Calculated properties

| Formula | Symmetry | Theory | Result |
|---|---|---|---|
| NbO4Sc | Cmmm | r²SCAN | volume of the conventional unit cell 143.0 Å³; number of formula units Z 2 |
| CaLa2MnO6 | R-3 | WC | conventional cell volume (hexagonal axes) 384.4 Å³; number of atoms in the cell 30 |
| Sb2Se5Sn | P1 | r²SCAN+D3(BJ) | unit cell volume (8 atoms) 267.2 Å³ |
| K2Ni2VS4 | P42/mcm | r²SCAN | unit cell volume (Z = 2) 361.8 Å³ |
| Ta5Rh | P4/mmm | GGA-PBEsol | unit cell volume (Z = 1) 101.6 Å³; volume per atom 16.93 Å³ |
| CrRhTe2 | P-3m1 | r²SCAN | cell volume V (4 atoms) 85.88 Å³ |
| MnTe3V | P21/m | r²SCAN | unit cell volume (Z = 2) 258.8 Å³ |
| FeRuTaZr | P4mm | r²SCAN | unit-cell volume 63.76 Å³; number of formula units Z 1 |
| BaCl8NbTl2 | P2/m | r²SCAN+rVV10 | conventional cell volume (Z = 1) 364.1 Å³ |
| AsP5Y7 | Cmcm | r²SCAN | volume of the conventional unit cell (52 atoms) 1245 Å³; volume per atom 23.94 Å³ |
| GeN4SiZn2 | Pc | GGA-PBEsol | cell volume V (16 atoms) 172.6 Å³ |
| F6SrTe | C2/m | HSE06 | cell volume V (Z = 2) 363.3 Å³ |
| BiK2Mg2Sb | P4mm | GGA-PBE | unit-cell volume 201.0 Å³; number of atoms in the cell 6 |
| CoHf2Mg | F-43m | GGA-PBEsol | unit-cell volume 278.2 Å³; number of formula units Z 4 |
| TiSi2O6 | C222 | rigid-ion Morse (force field) | volume of the conventional unit cell (18 atoms) 279.3 Å³ |
| AcNaPb2SSe3 | Imm2 | GGA-PBEsol | volume of the conventional unit cell (Z = 2) 449.5 Å³; volume per atom 28.10 Å³ |